Simulation summary

PbSi₈C (R3m); PET-MAD-S 1.6 (machine-learned potential); volume of the unit cell (hexagonal axes, 30 atoms): 591.4 Å³
ZrTi₂SrO₆ (P4/mmm); SevenNet-l3i5 (machine-learned potential); volume of the unit cell (10 atoms): 117.4 Å³; volume per atom: 11.74 Å³
PdB₂SiO₆ (R3̄); DFT-PBEsol; volume of the unit cell (hexagonal axes, Z = 3): 261.6 Å³
lead hafnium oxide (Cm); SevenNet-0 (machine-learned potential); volume of the unit cell: 289.5 Å³; number of atoms in the cell: 20; volume per atom: 14.47 Å³
Al₃Si₂N₃O₄ (I4̄m2); DFT-HSE06; volume of the unit cell (Z = 2): 209.2 Å³; volume per atom: 8.715 Å³
Pt₃RhB₄ (C222); DFT-PBEsol (remark: doubtful: it relaxed to a cell whose proportions differ from the given one's by over 8%); volume of the unit cell (16 atoms): 214.7 Å³
Hf₂SiN₄ (Pm); DFT-PBEsol; volume of the unit cell (Z = 2): 198.9 Å³
AlNiCoNb (P4/nmm); DFT-PBEsol; volume of the unit cell: 103.1 Å³; number of atoms in the cell: 8; volume per atom: 12.89 Å³
Hf₂CaO₅ (Cmcm); DFT-r2SCAN; volume of the unit cell (32 atoms): 462.4 Å³
Cs2TaBr2Cl2I2 (Fmmm); DFT-r2SCAN; volume of the unit cell: 1355 Å³; number of atoms in the cell: 36
HfRuN2 (P4/mmm); DFT-PBEsol; volume of the unit cell (4 atoms): 42.19 Å³
Zr2TiCu (P4/mmm); DFT-r2SCAN; volume of the unit cell (Z = 1): 74.97 Å³
PdRu3Ge4 (Pm); DFT-PBE; volume of the unit cell (8 atoms): 124.8 Å³
CdNa₂Br₄ (Cmmm); rSCAN; volume of the unit cell: 406.3 Å³; number of formula units Z: 2
ordered GeS₀.₅Se₀.₅ (R3̄m); DFT-PBE; volume of the unit cell (hexagonal axes): 255.3 Å³; number of atoms in the cell: 12; volume per atom: 21.27 Å³
Al₃Cu₃Ir₂ (P6̄m2); DFT-PBEsol; volume of the unit cell: 115.1 Å³; number of atoms in the cell: 8